Computed values

Calculations on Fr2MnCl5 (space group I4mm, No. 107) with r²SCAN+U+rVV10 shifted to the HSE06 gap yield a RI at 589 nm (polarization ⊥ c) of 1.98 and a refractive index along the c axis at 589 nm of 1.77.
Calculations on beta-GaS with DD-RSH-CAM with spin-orbit coupling yield a calculated DD-RSH-CAM direct–fundamental gap difference Eg,dir − Eg of 0.44 eV.
With r2SCAN, we obtain for Sc2V4Zn3C3 (space group C2/c, No. 15) a partial DOS of Sc 3d states at EF per eV and Sc atom of 0.59, a partial DOS of V 3d states at EF per eV and V atom of 0.99, a partial DOS of Zn 3d states at EF per eV and Zn atom of 0.017 and a partial DOS of C 2p states at EF per eV and C atom of 0.092.
Calculations on Cs3Cd2GeBr9 (space group P-3m1) with r²SCAN+rVV10 yield a conduction-band density-of-states effective mass of 0.25 mₑ, a 300 K effective density of conduction-band states NC of 3.1e+18 cm⁻³, an energy offset of the second conduction band from the first of 2.03 eV, a hole eff. mass of 0.65 mₑ, a m*_DOS,h of 1.0 mₑ and an effective DOS Nv (T = 300 K) of 2.6e+19 cm⁻³.
Calculations on Cs4Pa3UO12 (space group Im-3m, No. 229) with r2SCAN yield an atomic volume of 17.3 A^3/atom.
Calculations on Ca4CuAl3 (space group Pmm2, No. 25) with r2SCAN yield a n(Cu 3d) per atom summed over filled states of 9.8, a mean energy of the filled copper 3d states measured from the Fermi level of -3.07 eV, a n(Al 3p) per atom summed over filled states of 3.0 and a mean energy of the filled aluminum 3p states measured from the Fermi level of -1.64 eV.
Calculations on CsNp2F8 (space group C2/m, No. 12) with r2SCAN yield a magnetization M of 0.64 Bohr magnetons per atom.
With PBEsol, we obtain for Sr2ScNbO6 (space group Fm-3m, No. 225) (lattice parameters set to Ba2ScNbO6 values) (remark: without LO-TO splitting) a highest optical phonon frequency at Γ of 797 cm^-1.
With r²SCAN+rVV10, we obtain for C5H10CuO6 (space group P21) a formation energy per atom of -0.70 eV per atom.
Calculations on neutral Li on the S site in LiSeAsS (space group Pm, No. 6) (48 atoms/cell) with r²SCAN+D3(BJ) yield a calculated energy gap between occupied and unoccupied states of 0.000 eV.
With r2SCAN, we obtain for KAgCdS2 (space group P2/c, No. 13) a one-third of the trace of the high-frequency dielectric tensor of 4.452 and a mean long-wavelength refractive index of 2.110.
Calculations on the (100) surface of YSc2N3 (space group Cmcm, No. 63) (5.7 Å slab) with PBEsol yield a valence band maximum below the vacuum level of 3.61 eV.
Calculations on In2Ga9Sn (space group P4/mmm) with r2SCAN yield an atomic volume of 20.3 A^3/atom.
Calculations on As on the B site in cubic BAs with r2SCAN yield a (+2/+1) defect level above the top of the valence band of 0.47 eV and a (+1/0) defect level above the top of the valence band of 0.94 eV.
Calculations on Cu2HgSiTe2Se2 (space group C2, No. 5) with r²SCAN + SOC (remark: The undoped crystal's own electrons and holes change the coefficient by 10 μV/K or more up to 10¹⁹ per cm³ at 600 K and up to 10²⁰ at 900 K, and the second set's often at heavier doping and lower temperature too. Those values, of which some even have their sign reversed, hang on the gap, and on giving electrons and holes the same relaxation time. r2SCAN usually makes a gap too narrow. HSE06 gives these bands a gap of 0.76 eV) yield an intrinsic conductivity normalised by the scattering time τ along the axis of highest σ at 300 K of 0.026 ×10¹⁸ per Ω m s, an intrinsic conductivity normalised by the scattering time τ along the axis of highest σ at 600 K of 0.42 ×10¹⁸ per Ω m s, an intrinsic conductivity normalised by the scattering time τ along the axis of highest σ at 900 K of 1.6 ×10¹⁸ per Ω m s, a second-highest principal conductivity over scattering time at 300 K without doping of 0.018 ×10¹⁸ per Ω m s, a second-highest principal conductivity over scattering time at 600 K without doping of 0.36 ×10¹⁸ per Ω m s and a second-highest principal conductivity over scattering time at 900 K without doping of 1.6 ×10¹⁸ per Ω m s.
Calculations on CsIr2Sb2 (space group I4/mmm) with r²SCAN+rVV10 yield a calculated energy band gap of 0.00 eV.
Calculations on YAu3Al3 (space group P21/m) with r2SCAN yield a shear modulus of 40.7 GPa, a Young modulus of 108 GPa, a Poisson ratio (ν) of 0.33, a theoretical density of 9.65 g/cm^3, a bulk modulus of 106 GPa and a universal anisotropy of 0.57.
Calculations on a (110)-oriented film of Sr2CaMg3 (thickness t ≈ 9 Å (ordered-cell indices), Ba substitution at the outermost Ca sites) with HISS+SOC yield a work function of 2.79 eV.
Calculations on Nb3S2 (space group I4/mmm, No. 139) with first-order quasi-harmonic phonons in HSE06+D3 (with r²SCAN's k-mesh correction) yield a HSE06 bulk modulus (Reuss average) at 300 K of 145.2 GPa, a HSE06 equilibrium volume at 300 K with phonon contributions of 15.64 A^3/atom and a degree of cancellation of the positive part of the thermal expansion by negative-γ phonon modes at 300 K with the HSE06 hybrid functional of 0.00 %.
Calculations on Ba2SmMoO6 (space group P-1, No. 2) with r²SCAN+U yield a Vzz(Ba) of 4.17 ×10²¹ V/m², an asymmetry parameter of the electric field gradient at Ba of 0.71, a Ba quadrupolar coupling magnitude of 23.8 MHz, a Ba NQR frequency ν_NQR (highest line) of 12.9 MHz, a Vzz(Mo) of 7.08 ×10²¹ V/m² and an asymmetry parameter of the electric field gradient at Mo of 0.14.
Calculations on GdCuOS (space group P4/nmm, No. 129) with r2SCAN yield a n(Gd 5d) per atom summed over filled states of 1.3, a normalized first moment of the occupied Gd 5d projected density of states about the VBM of -4.19 eV, a n(Gd 4f) per atom summed over filled states of 7.1, a normalized first moment of the occupied Gd 4f projected density of states about the VBM of -4.35 eV, a n(Cu 3d) per atom summed over filled states of 9.8 and a normalized first moment of the occupied Cu 3d projected density of states about the VBM of -2.11 eV.
With HSE06, we obtain for CsIrHF6 (space group P1) a highest Ir on-site moment magnitude within atom-centered spheres of 0.51 μB.
Calculations on C8H14N4O4 (space group P-1, No. 2) with r²SCAN+rVV10 shifted to the HSE06 gap yield a long-wavelength refractive index of 1.70, a high-frequency dielectric constant of 2.88, a RI at 589 nm of 1.74, a Δn(λ → ∞) of 0.368, a birefringence at a wavelength of 589 nm of 0.437 and an Abbe number of 20.
With r²SCAN + SOC, we obtain for free holes in Rb2PtC2 (space group P-3m1, No. 164) (remark: The undoped crystal's own electrons and holes change the coefficient by 10 μV/K or more up to 10¹⁹ per cm³ at 900 K, and the second set's often at heavier doping and lower temperature too. Those values hang on the gap, and on giving electrons and holes the same relaxation time. r2SCAN usually makes a gap too narrow. HSE06 gives these bands a gap of 1.49 eV) a Seebeck coefficient (1e+18 cm⁻³ doping, 600 K) of 717 uV/K, a Seebeck coefficient (1e+19 cm⁻³ doping, 600 K) of 520 uV/K, a Seebeck coefficient (1e+20 cm⁻³ doping, 600 K) of 321 uV/K and a Seebeck coefficient (1e+21 cm⁻³ doping, 600 K) of 110 uV/K.
Calculations on Zn6SSe5 (space group P3m1, No. 156) with r2SCAN yield a formation energy per atom of -0.86 eV per atom.
With r2SCAN, we obtain for AlBNP (space group C2/m, No. 12) (lattice parameters set to GaBNP values) a calculated min. direct gap of 2.328 eV.
Calculations on amorphous Si47C53 (2.406 g/cc) with r²SCAN+rVV10 (remark: a learned potential made the glass; the glass is under strong stress) yield a hydrostatic pressure of -10.6 GPa.
With r2SCAN, we obtain for WFeRhIr (space group I-4m2) a magnetization M of 0.70 Bohr magnetons per atom.
With r²SCAN + SOC, we obtain for n-type conduction in Na3SbO4 (space group P2/c, No. 13) a peak relaxation-time-normalized power factor at 300 K of 2.6 ×10¹⁰ W/(m K² s), a peak relaxation-time-normalized power factor at 600 K of 7.2 ×10¹⁰ W/(m K² s) and a peak relaxation-time-normalized power factor at 900 K of 13 ×10¹⁰ W/(m K² s).
With r2SCAN, we obtain for the (001) surface of NiP (space group Cmc21) (ending in P over Ni) a work function of 5.05 eV.
With PBEsol, we obtain for TaMo6 (space group Fmmm, No. 69) an atomic volume of 15.6 A^3/atom.
With r2SCAN, we obtain for the (10-1) surface of UO3 (space group C2/c, No. 15) a surface energy γ of 0.44 J m-2.